DFT results

Q: What does PET-OMAD-S (machine-learned potential) give for ordered Sr₁.₅Ca₀.₅Cd₂P₃ in Cm?
A: The conventional cell volume (28 atoms) is 646.8 Å³ and the volume per atom is 23.10 Å³.

Task: estimate the PET-OMat-S (machine-learned potential) result for iron cobalt boride (FeCoB₂) in Pmn2₁.
Answer: volume of the conventional unit cell 62.89 Å³ and number of atoms in the cell 8

Q: What does r2SCAN+rVV10 give for Na₂LiPSe₄ in I4̄?
A: The conventional cell volume is 388.0 Å³ and the number of atoms in the cell is 16.

Q: What does r2SCAN give for Ti₂VGa intermetallic in P4/mmm?
A: The unit cell volume is 62.48 Å³ and the number of atoms in the cell is 4.

Q: What does r2SCAN give for HoIr intermetallic in Pm3̄m?
A: The cell volume is 38.84 Å³, the number of atoms in the cell is 2 and the volume per atom is 19.42 Å³.

Q: What does LDA give for MgZnZr2Rh2 in Imma?
A: The unit-cell volume is 389.8 Å³ and the number of formula units Z is 4.

Q: What does PET-OMat-S (machine-learned potential) give for Ge₅Se₂Te₃ in R3̄m?
A: The unit cell volume (hexagonal axes) is 758.7 Å³ and the number of formula units Z is 3.

Task: estimate the r2SCAN result for LaMg7Ag5 in Imm2.
Answer: unit cell volume 540.3 Å³, number of atoms in the cell 26 and volume per atom 20.78 Å³

Task: estimate the r2SCAN result for TiRuZn in I4mm.
Answer: volume of the unit cell (6 atoms) 86.10 Å³

Task: estimate the PBEsol result for Cr₂NiPt₅ intermetallic in I4/mmm.
Answer: conventional cell volume 221.9 Å³, number of formula units Z 2 and volume per atom 13.87 Å³

Task: estimate the r2SCAN result for thallium hafnium oxide (Tl₂Hf₂O₅) in P1̄.
Answer: unit cell volume 296.6 Å³, number of atoms in the cell 18 and volume per atom 16.48 Å³

Q: What does PET-OMat-S+D3(BJ) (machine-learned potential) give for InGaSSe in P3m1?
A: The conventional cell volume is 202.9 Å³ and the number of atoms in the cell is 8.